Q: What does r2SCAN+U give for Eu2Re6S11 (space group R-3c)?
A: The ⟨μ_spin(Eu)⟩ including induced moments is 6.98 μB.